1. TiMo2 in Fmmm, orthorhombic: DFT-PBEsol cell volume 184.8 Å³, number of formula units Z 4
2. ThRe2SiC in Cmcm, orthorhombic: DFT-r2SCAN unit cell volume (20 atoms) 324.2 Å³
3. In4B3P7 in Cm, monoclinic: PET-OMat-S+D3(BJ) (machine-learned potential) volume of the conventional unit cell (28 atoms) 514.3 Å³
4. Ta3In2C2 in P-3m1: DFT-r2SCAN unit cell volume 218.3 Å³, number of atoms in the cell 14
5. Nb6AuIn in P4/mmm, tetragonal: DFT-r2SCAN conventional cell volume (8 atoms) 145.2 Å³
6. SbAuNiSn in P3m1, trigonal: DFT-HSE06 unit cell volume 78.94 Å³, number of formula units Z 1, volume per atom 19.73 Å³
7. CsLu7S11 in Cmce, orthorhombic: MS2 cell volume (Z = 8) 3797 Å³, volume per atom 24.98 Å³
8. Rb2MgO2 in Ibam, orthorhombic: r2SCANh unit cell volume (Z = 4) 376.1 Å³
9. NiCoSn8 in C222: DFT-PBEsol volume of the unit cell (20 atoms) 438.3 Å³
10. Ti2Nb4In3C3 in C2/c, monoclinic: DFT-r2SCAN unit-cell volume (48 atoms) 744.0 Å³
11. CaYS2 in C2/m, monoclinic: r2SCAN+SOC unit cell volume 174.9 Å³, number of formula units Z 2, volume per atom 21.87 Å³
12. SnC in P6_3mc, hexagonal: PET-OMat-S (machine-learned potential) volume of the unit cell 262.4 Å³, number of formula units Z 8, volume per atom 16.40 Å³
13. ZnInAsS in R3m, rhombohedral: DFT-HSE06 unit cell volume (hexagonal axes, Z = 3) 293.9 Å³
14. B2 CaHg: rev-vdW-DF2 unit cell volume 53.61 Å³, number of formula units Z 1
15. RhF3 in R-3c: r2SCAN+D3(BJ)-ATM volume of the unit cell (hexagonal axes) 278.2 Å³, number of atoms in the cell 24, volume per atom 11.59 Å³
16. SrCu2S2 in I4/mmm: r2SCAN+D3(BJ)-ATM cell volume (10 atoms) 175.2 Å³
17. Ge2Sb2Te5 in Cm, monoclinic: DFT-PBE unit cell volume (18 atoms) 579.5 Å³
18. V17S32 in C2/m, monoclinic: DFT-PBEsol volume of the conventional unit cell (Z = 2) 1572 Å³
19. ZrIr2Au in P4/mmm, tetragonal: LAK unit cell volume (4 atoms) 67.12 Å³
20. MnZn2Ga in I4/mmm: DFT-r2SCAN volume of the unit cell (Z = 2) 114.6 Å³
21. RaSr2F6 in I4/mmm, tetragonal: DFT-r2SCAN volume of the conventional unit cell (Z = 2) 322.6 Å³
22. TiAg2Al in P4/mmm: DFT-HSE06 cell volume 67.24 Å³, number of atoms in the cell 4
23. Sc3YIn2Ga3As9 in P31m, trigonal: MACE-MPA-0 (machine-learned potential) unit cell volume (18 atoms) 384.6 Å³, volume per atom 21.37 Å³
24. CaAuSb in Amm2, orthorhombic: r2SCAN+SOC volume of the conventional unit cell 156.4 Å³, number of formula units Z 2